Simulation summary

According to r2SCAN+rVV10, Na2CuGaP2 in Pmmn has a cell volume V of 231.8 Å³, a number of formula units Z of 2 and a volume per atom of 19.32 Å³.

At the HSE level, Pt2NiSi3 in R3m, rhombohedral shows a cell volume V (hexagonal axes) of 273.9 Å³, a number of formula units Z of 3 and a volume per atom of 15.22 Å³.

According to r²SCAN, MgTiIrPt in I-4m2, tetragonal has a cell volume V (Z = 2) of 120.1 Å³.

At the GGA-PBEsol level, Al3Cu in Pm-3m, cubic shows a cell volume V of 59.33 Å³ and a number of atoms in the cell of 4.

At the r²SCAN level, PtNiGa in P63/mmc, hexagonal shows a cell volume V (6 atoms) of 78.85 Å³.

According to r2SCAN+U, titanium difluoride in P-31m, trigonal has a cell volume V (9 atoms) of 117.7 Å³.

At the r2SCAN+rVV10 level, S2O6I2F2 in P212121, orthorhombic shows a cell volume V of 843.8 Å³, a number of atoms in the cell of 48 and a volume per atom of 17.58 Å³.

According to GGA-PBEsol, WPd2Cd in R-3m, rhombohedral has a cell volume V (hexagonal axes, 12 atoms) of 188.8 Å³.

At the HISS level, Nb5VIn2 in I4/mmm, tetragonal shows a cell volume V of 288.8 Å³ and a number of formula units Z of 2.

According to SevenNet-0 (machine-learned potential), Ca2Pd4SiGeSb2 in Amm2, orthorhombic has a cell volume V (20 atoms) of 419.1 Å³.

At the GGA-PBE level, TiSn2N4 in I-42d shows a cell volume V (28 atoms) of 413.7 Å³.

At the r²SCAN level, CaIn2SnN4 in I-42m, tetragonal shows a cell volume V (16 atoms) of 256.5 Å³.

At the PET-OMat-S+D3(BJ) (machine-learned potential) level, Sb2Ga3As5 in Imm2, orthorhombic shows a cell volume V of 526.0 Å³ and a number of formula units Z of 2.

According to MACE-MPA-0+D3(BJ) (machine-learned potential), vanadyl arsenate in Pmn21, orthorhombic has a cell volume V (14 atoms) of 183.6 Å³.

At the r²SCAN level, LaSc4O6 in Cmcm shows a cell volume V of 530.2 Å³ and a number of atoms in the cell of 44.

According to r²SCAN, NaSr4SiS4 in P-42m has a cell volume V of 1083 Å³, a number of atoms in the cell of 40 and a volume per atom of 27.08 Å³.